First-principles data

| formula | space group | functional | result |
|---|---|---|---|
| La1 P2 Pt1 Rh1 | P4/nmm, #129 | DFT-r2SCAN | partial DOS of La 5d states at E_F per eV and La atom 0.30; partial DOS of La 4f states at E_F per eV and La atom 0.073; partial DOS of Rh 4d states at E_F per eV and Rh atom 0.54; partial DOS of Pt 5d states at E_F per eV and Pt atom 0.23; partial DOS of P 3p states at E_F per eV and P atom 0.27 |
| Ag7 S3 Se1 | Cm, #8 | DFT-r2SCAN | partial DOS of Ag 4d states at E_F per eV and Ag atom 0.16; partial DOS of Se 4p states at E_F per eV and Se atom 0.62; partial DOS of S 3p states at E_F per eV and S atom 0.59 |
| F8 Na1 Pu2 | P-1, #2 | r2SCAN+U | partial DOS of Pu 6d states at E_F per eV and Pu atom 0.010; partial DOS of Pu 5f states at E_F per eV and Pu atom 3.32; partial DOS of F 2p states at E_F per eV and F atom 0.038 |
| Nb3 Pb1 S6 | P63/mcm, #193 | DFT-r2SCAN | partial DOS of Pb 6s states at E_F per eV and Pb atom 0.003; partial DOS of Pb 6p states at E_F per eV and Pb atom 0.091; partial DOS of Nb 4d states at E_F per eV and Nb atom 0.77; partial DOS of S 3p states at E_F per eV and S atom 0.077 |
| Hf1 Sc2 Si2 | P4/mbm, #127 | DFT-r2SCAN | partial DOS of Sc 3d states at E_F per eV and Sc atom 0.81; partial DOS of Hf 5d states at E_F per eV and Hf atom 1.77; partial DOS of Si 3p states at E_F per eV and Si atom 0.27 |
| In1 Nb3 | P4/mmm, #123 | DFT-r2SCAN | partial DOS of Nb 4d states at E_F per eV and Nb atom 0.58; partial DOS of In 5s states at E_F per eV and In atom 0.013; partial DOS of In 5p states at E_F per eV and In atom 0.20 |
| Te4 Ti3 | C2/m, #12 | r2SCAN+rVV10 | partial DOS of Ti 3d states at E_F per eV and Ti atom 1.07; partial DOS of Te 5s states at E_F per eV and Te atom 0.004; partial DOS of Te 5p states at E_F per eV and Te atom 0.095 |
| Ca3Ir2As3 | Cmcm | DFT-r2SCAN | partial DOS of Ca 3d states at E_F per eV and Ca atom 0.28; partial DOS of Ir 5d states at E_F per eV and Ir atom 0.65; partial DOS of As 4s states at E_F per eV and As atom 0.026; partial DOS of As 4p states at E_F per eV and As atom 0.37 |
| Ag2 Cl9 Rb3 Rh1 | P-3m1, #164 | r2SCAN+rVV10 | partial DOS of Ag 4d states at E_F per eV and Ag atom 0.49; partial DOS of Rh 4d states at E_F per eV and Rh atom 0.14; partial DOS of Cl 3p states at E_F per eV and Cl atom 0.18 |
| As1 Au1 C2 V4 | P-6m2, #187 | DFT-r2SCAN | partial DOS of V 3d states at E_F per eV and V atom 1.08; partial DOS of Au 5d states at E_F per eV and Au atom 0.29; partial DOS of C 2p states at E_F per eV and C atom 0.075; partial DOS of As 4s states at E_F per eV and As atom 0.036; partial DOS of As 4p states at E_F per eV and As atom 0.17 |
| Ir2 Si2 Zr1 | P4/nmm, #129 | DFT-r2SCAN | partial DOS of Zr 4d states at E_F per eV and Zr atom 1.39; partial DOS of Ir 5d states at E_F per eV and Ir atom 0.33; partial DOS of Si 3p states at E_F per eV and Si atom 0.19 |
| Mg1 Ru4 Zr5 | P4/mmm, #123 | DFT-r2SCAN | partial DOS of Zr 4d states at E_F per eV and Zr atom 0.30; partial DOS of Ru 4d states at E_F per eV and Ru atom 0.15 |